Calculated properties

amorphous Ti0.8Lu0.2O1.9 on top of GaN by dielectric-dependent PBE0 (remark: a learned potential made the glass) -> theoretical insulator band gap 4.601 eV
amorphous Al0.6P0.4O1.9 on top of GaN by dielectric-dependent PBE0 (remark: a learned potential made the glass) -> theoretical insulator band gap 8.619 eV
amorphous Ga0.8Sc0.2O1.5 on top of 4H-SiC by dielectric-dependent PBE0 (remark: a learned potential made the glass) -> theoretical insulator band gap 5.148 eV
amorphous P0.8Al0.2O1.67N0.42 on top of GaN by dielectric-dependent PBE0 (remark: a learned potential made the glass) -> theoretical insulator band gap 8.527 eV
amorphous Mg0.9Y0.1O1.05 on top of 4H-SiC by dielectric-dependent PBE0 (remark: a learned potential made the glass) -> theoretical insulator band gap 5.675 eV
amorphous Hf0.5Ti0.5O1.22N0.52 on top of Si by dielectric-dependent PBE0 (remark: a learned potential made the glass; this method failed its lab check) -> theoretical insulator band gap 3.445 eV
amorphous SiZrO4 on top of 4H-SiC by dielectric-dependent PBE0 (remark: a learned potential made the glass) -> theoretical insulator band gap 7.309 eV
amorphous SixZr1−xO2 (x = 0.6) on top of InAlAs2 by dielectric-dependent PBE0 (remark: a learned potential made the glass; this method failed its lab check) -> theoretical insulator band gap 7.746 eV
amorphous ZrxSi1−xO2 (x = 0.7) on top of SiGe by dielectric-dependent PBE0 (remark: a learned potential made the glass; this method failed its lab check) -> theoretical insulator band gap 6.224 eV
amorphous Ga0.8Nb0.2O1.7 on top of monolayer MoS2 by dielectric-dependent PBE0 (remark: a learned potential made the glass; this method failed its lab check) -> theoretical insulator band gap 5.406 eV
amorphous Si0.8B0.2O1.38N0.35 on top of GaN by dielectric-dependent PBE0 (remark: a learned potential made the glass) -> theoretical insulator band gap 8.28 eV
amorphous Er0.5Ta0.5O1.71N0.19 on top of 4H-SiC by dielectric-dependent PBE0 (remark: a learned potential made the glass; 4f levels left out) -> theoretical insulator band gap 5.03 eV
amorphous La0.7Si0.3O1.65 on top of Si by dielectric-dependent PBE0 (remark: a learned potential made the glass; this method failed its lab check) -> theoretical insulator band gap 6.039 eV